Computed values

According to r2SCAN+rVV10, Na2PaSe3 (space group C2/m) has an electron mass 8° off the [101] direction of 5.6 m0, an electron mass 7° off the [10−1] direction of 12 m0 and an effective mass of electrons along the crystallographic b axis of 21 m0.

At the HSE level, CsReBr4 (space group Pbca) shows a maximum magnitude of the atomic-sphere moment μ(Re) of 0.78 μB.

At the r²SCAN level, Na3CrZr2S6 (space group C2/m) shows a net magnetic moment μ of 0.25 μB per atom.

According to GGA-PBEsol, Y2Pt2Ga3 (space group C2/m) has a cell volume per atom of 18.6 A^3/atom.

At the GGA-PBEsol level, a film with its surfaces parallel to the (100) planes of In8Al (thickness of about 10 Å, with substitution of the outermost In by Pb) shows a workfunction of 3.77 eV.

According to LDA, MgAgInSn (space group P3m1) (on the lattice of MgPdInSn) has an electronic density of states near the Fermi level (within about 0.2 eV) of 0.301 states/eV per atom and an average electron speed at the Fermi level of 9.144 10⁵ m/s.

At the r2SCAN+SOC level, CuRh2Pt (space group I4/mmm) (in the IrRh2Pt lattice) shows an electronic density of states near the Fermi level (within about 0.2 eV) of 1.086 states/eV per atom and an average electron speed at the Fermi level of 2.468 10⁵ m/s.

At the optB88-vdW level, LaLuO3 (space group P3m1) shows a harmonic mean of the directional hole effective masses of 1.159 m0.

At the r²SCAN level, Pd2CuAg (space group R3m) shows an unscreened Drude ħω_p of 6.32 eV, a minimum unscreened plasma energy over polarizations of 5.60 eV, a plasmonic quality factor −ε1/ε2 at 633 nm of 0.46, a solar absorptivity of the opaque material of 33 %, a visible light transmittance of a 10 nm film of 27 % and a spectral width of the indefinite-permittivity range of 0.00 eV.

According to r2SCAN+rVV10, Cu2SiS3(010) covered by tetragonal HfO2(100) has a W_sep of 1.82 J m⁻², a shortest distance across the interface of 1.62 Å and an interface dipole of -2.38 eV.

According to r2SCAN+rVV10, a (021)-oriented surface of Tl4SiS4 (space group Cc) has a γ_surf of 0.29 J m⁻².

At the r2SCAN+rVV10 level, SrZrBi2 (space group R-3m) shows an unscreened Drude ħω_p of 2.37 eV, a minimum unscreened plasma energy over polarizations of 1.93 eV, a lowest-energy plasmon of 11.88 eV, a solar absorptivity of the opaque material of 56 %, a visible light transmittance of a 10 nm film of 43 % and a spectral width of the indefinite-permittivity range of 0.00 eV.

According to r²SCAN, HfTiFe2 (space group Cmcm) has a net magnetic moment μ of 0.00 μB per atom.

According to r2SCAN+rVV10, C16H10F2O3 (space group P-1) has a nearest-neighbour bond length d(C–H) of 1.08 Å, a nearest-neighbour bond length d(C–O) of 1.24 Å, a nearest-neighbour bond length d(C–F) of 1.34 Å and a distance between nearest carbon atoms of 1.36 Å.

According to r²SCAN, Y2ScPt3Si4 (space group P-4m2) has a nearest-neighbour bond length d(Pt–Si) of 2.41 Å, a nearest-neighbour bond length d(Sc–Si) of 2.64 Å and a nearest-neighbour bond length d(Y–Si) of 3.12 Å.

According to r²SCAN, a (001)-oriented surface of BaMn2As2 (space group I4/mmm) (outermost layer a half layer of Ba, subsurface As) (remark: The ionisation energy lies outside the usual range, so it may be wrong) has a γ_surf of 0.63 J m⁻².